Calculated properties

Crystal; Symmetry; Case; Theory; Surface ionization energy calculated with the slab's functional [eV]; Surface electron affinity calculated with the slab's functional [eV]
calcite-type indium(III) borate(101̄4) surface; R3̄c, rhombohedral; against: CdTe; r2SCAN+rVV10; 7.67; 4.16